crystal, space group, method, result, measured
SrSO4, P6_422, r2SCAN meta-GGA, distance to the convex hull 21 meV atom⁻¹; cohesive energy 5.09 eV per atom; ρ 3.03 g/cm3, "SrSO4 (celestite, Pnma): density 3.9 g/cm³ (specific gravity of mineral)"
PdN2O2, R-3m, r²SCAN+rVV10, distance to the convex hull 71 meV atom⁻¹; cohesive energy 4.21 eV per atom; ρ 4.19 g/cm3, -
NaAgPb2Cl6, R3, r²SCAN+rVV10, distance to the convex hull 49 meV atom⁻¹; cohesive energy 3.23 eV per atom; ρ 4.59 g/cm3; formation energy E_f calculated with spin–orbit coupling (SOC) -1.329 eV per atom, -
La2TiVN5, Cmc21, r2SCAN meta-GGA, distance to the convex hull 27 meV atom⁻¹; cohesive energy 6.12 eV per atom; ρ 6.04 g/cm3, -
Cs2AgAcCl6, Fm-3m, r²SCAN+rVV10, distance to the convex hull 62 meV atom⁻¹; cohesive energy 3.86 eV per atom; ρ 4.00 g/cm3; formation energy E_f calculated with spin–orbit coupling (SOC) -2.214 eV per atom, -
ScMoO2, C2/c, r²SCAN+U, distance to the convex hull 277 meV atom⁻¹; ρ 5.14 g/cm3, -
C26H20O4, P-1, r²SCAN+rVV10, distance to the convex hull 245 meV atom⁻¹; cohesive energy 5.26 eV per atom; ρ 1.41 g/cm3, -
K4SiSe4, P4_2/nmc, r²SCAN+rVV10, distance to the convex hull 20 meV atom⁻¹; cohesive energy 3.40 eV per atom; ρ 2.95 g/cm3, -